First-principles data

| formula | space group | method | transverse speed of sound in a polycrystal [km/s] | elastic Debye temperature [K] |
|---|---|---|---|---|
| Rh7Ni2 | P-31m | GGA-PBEsol | 3.474 | 491.0 |